Simulation summary

Crystal & Symmetry & Case & Theory & Result \\
\hline
cassiterite (SnO$_2$) & - & substitutional C impurity at the O site & HSE & transition level above valence band (+2/-1) 2.52 eV; transition level below conduction band (+2/-1) 0.32 eV \\
HfTaGaC & P-3m1 & - & HSE & density of states within about 0.2 eV of the Fermi level 0.237 states/eV per atom \\